Formula  Symmetry  System  Method  Remark  Result
tetragonal PdMoHf₂  P4/mmm  -  r2SCAN meta-GGA  -  avg. Bader charge (Hf) 1.28 e; avg. Bader charge (Mo) -1.14 e; avg. Bader charge (Pd) -1.41 e
orthorhombic CuSm₂RbS₄  Cmcm  -  HSE06 hybrid DFT  4f levels left out  calculated min. direct gap 2.05 eV
hexagonal NiTi₆S₂  P6̄2m  -  r2SCAN meta-GGA  -  unscreened free-carrier plasma energy ħω_p 2.78 eV; minimum unscreened plasma energy over polarizations 1.33 eV; lowest plasmon frequency 11.84 eV; Q_LSP (−ε′/ε″) at 633 nm 0.09; solar absorptance α_s (opaque) 40 %; visible transmittance T_vis at a film thickness of 10 nm 20 %
rhombohedral GaIr₂Li₆  R3̄m  -  r2SCAN meta-GGA  -  resistivity–mean free path product along the worst axis 32.0 ×10⁻¹⁶ Ω m²
Ti4GeSi7  I212121  dilute Ru solute  r2SCAN meta-GGA  it replaces Ti  E_sol at the solubility limit 0.56 eV; solute relaxation volume -5.7 Å³ per solute atom
monoclinic PaMgLi₂Te₄  P2/m  -  r²SCAN+rVV10  -  magnetization M 0.0 μB/atom
orthorhombic ZrSr₂Te₄ (201) surface  Pbam  terminated by Sr over Te  r²SCAN+rVV10  -  E_surf 0.4 J/m²
orthorhombic manganese metasilicate  Pbcn  -  r²SCAN+U  -  average frequency weighted by the Mn partial VDOS 189 1/cm; average frequency weighted by the Si partial VDOS 584 1/cm; average frequency weighted by the O partial VDOS 493 1/cm
hexagonal ZnNiDy  P6̄2m  -  r2SCAN meta-GGA  -  width of the hyperbolic region 0.00 eV; mean ε2 over 800–2500 nm (interband only, no Drude term) 45
orthorhombic Cm₂MoN₄  Fddd  -  r2SCAN meta-GGA  -  total magnetic moment 0.00 μB per formula unit
Cs3CoFe3O8  P1  -  r²SCAN+U  -  shear modulus 22 GPa; Young's modulus E 58 GPa
monoclinic IrRhYb₂O₆  C2/m  -  r2SCAN meta-GGA  -  resistivity–mean free path product along the worst axis 153 ×10⁻¹⁶ Ω m²; degree of spin polarization of the current -100 %
tetragonal Ga₂Pd₉Mg  P4/mmm  -  r2SCAN meta-GGA  -  mean ε2 over 800–2500 nm (interband only, no Drude term) 41
AlGaSb₂(110) contacted by Er₃Si₅  -  -  r2SCAN meta-GGA  -  specific interfacial energy -0.11 J/m²
beta-gallium oxide  -  hafnium–oxygen complex (Hf_Ga–Oᵢ)  PBE0  -  association energy (positive if bound) for (Hf_Ga–Oᵢ)⁺² formed from Hf_Ga⁺¹ + Oᵢ⁺¹ -0.18 eV; association energy (positive if bound) for (Hf_Ga–Oᵢ)⁺¹ formed from Hf_Ga⁺¹ + Oᵢ⁰ 0.38 eV; association energy (positive if bound) for (Hf_Ga–Oᵢ)⁻¹ formed from Hf_Ga⁺¹ + Oᵢ⁻² 2.11 eV
tetragonal Pt₃Ca₅  I4/mcm  -  r2SCAN meta-GGA  -  ε_2^inter(0.5 eV) 42; ε_2^inter(0.75 eV) 31; ε_2^inter(1 eV) 25; ε_2^inter(1.25 eV) 32; ε_2^inter(1.5 eV) 27; ε_2^inter(2 eV) 13